First-principles data

r2SCAN meta-GGA gives monoclinic AuSn4SeS2 (P2/m) a states at the Fermi level of 0.29 per eV per atom.
r2SCAN+U and HSE06 predicts that orthorhombic Mn2SiO4 (manganese orthosilicate) (Pnma) has a strongest infrared line of 861 cm-1, a strongest infrared line's intensity of 747 km/mol, a total infrared intensity of 4367 km/mol and a highest polar longitudinal frequency of 1027 cm-1.
HSE06 with spin–orbit coupling predicts that electrons in double perovskite cesium sodium bismuth chloride has a highest power factor over relaxation time (with a coefficient of at least 100 microvolt per K, 300 K) of 7.5 ×10¹⁰ W/(m K² s).
HSE12 predicts that tetragonal FeRh4ZnCd2 (P4/mmm) (in the unit cell of FeRh4ZnIn2) has a calculated band gap of 0.00 eV.
r2SCAN meta-GGA gives tetragonal WPd4 (I4/mmm) a lowest optical phonon at the zone centre (negative if imaginary) of 76.27 cm⁻¹.
HSE06 hybrid DFT predicts that norbergite-type Fe3BO6 has a calculated band gap of 3.14 eV.
r2SCAN meta-GGA gives rhombohedral Ca2Ir3O8 (R-3m) a wavelength (dip in reflectance) of 670 nm and a reflectance (dip in reflectance) of 4 %.
r2SCAN with HSE06 band edges gives sulfur-site chlorine (ClS) in monoclinic RuPS (P21/c) a transition level above valence band (+1/0) of 0.78 eV, a transition level below conduction band (+1/0) of 0.45 eV, a transition level above valence band (0/-1) of 1.10 eV and a transition level below conduction band (0/-1) of 0.14 eV.
HSE06 hybrid DFT predicts that monoclinic Na2PmDyTe4 (P2/m) (remark: 4f levels left out) has a calculated least direct gap of 1.72 eV, a calculated band gap with spin-orbit coupling of 1.42 eV and a calculated least direct gap with spin-orbit coupling of 1.42 eV.
r2SCAN+SOC predicts that rhombohedral ordered In1.5Al0.5Se3 (R3) (biaxially strained by +1.5% in the (0001) plane) has a volume of 24.9 Å³ per atom.
MACE-MPA-0 (machine-learned potential) gives hexagonal Mg2In2O5 (P63/mmc) (remark: without LO-TO splitting) a highest zone-center phonon frequency of 645 cm⁻¹.
MACE-MPA-0 (machine-learned potential) predicts that tetragonal Hf2VRu (P4/mmm) (remark: not the ground state) has a bulk modulus of 144 GPa.
DFT (PBEsol) gives orthorhombic Nd2NiSn (Cmcm) a formation energy of -0.51 eV per atom.
r2SCAN with HSE06 band edges gives hydrogen in an interstitial position (H_i) in chalcopyrite Ga0.5Al0.5P a transition level above valence band (+1/-1) of 1.20 eV and a transition level below conduction band (+1/-1) of 1.08 eV.
r2SCAN+rVV10 with HSE06 band edges predicts that a WSe2/Mo0.25W0.75Se2 van der Waals heterostructure (remark: this method failed a lab check: barrier for holes) has a hole barrier from the lower sheet into the upper of -0.090 eV.
r2SCAN meta-GGA predicts that hexagonal Ta2ZnC (P63/mmc) has a field gradient Vzz (Ta) of 9.37 ×10²¹ V/m², a field gradient's asymmetry (Ta) of 0.00, a quadrupole coupling size (Ta) of 718 MHz, a highest NQR line (Ta) of 154 MHz, a field gradient Vzz (Zn) of -8.23 ×10²¹ V/m² and a field gradient's asymmetry (Zn) of 0.00.